Computed values

formula & symmetry & theory & g(E$_{F}$) [per eV per atom] \\
\hline
Ag$_{3}$Sb$_{4}$ScSr$_{2}$ & P$\bar{4}$m2 & r2SCAN+rVV10 & 0.41 \\
As$_{2}$GdNi$_{4}$ & P4$_{2}$/mnm & r²SCAN & 0.73 \\
AgMgPd$_{14}$ & Amm2 & r²SCAN & 1.05 \\
CaIn$_{5}$La$_{6}$ & Immm & r²SCAN & 0.77 \\
BaPdPt2Si2 & P-3m1 & r²SCAN & 0.46 \\
BiLaSn & Cmcm & r2SCAN+rVV10 & 0.34 \\
Cu$_{3}$Sn$_{5}$Sr$_{2}$ & Ibam & r²SCAN & 0.36 \\
Pt$_{4}$Sr$_{3}$Zn$_{4}$ & Immm & r²SCAN & 0.37 \\
Ga$_{4}$PtRh$_{3}$Sr$_{2}$ & P$\bar{4}$m2 & r²SCAN & 0.38 \\
Fe5Ge2 & P63cm & r²SCAN & 0.51 \\
BNb$_{2}$S MAX phase & - & r²SCAN & 0.32 \\
Y3ZnS2 & Immm & r²SCAN & 0.43 \\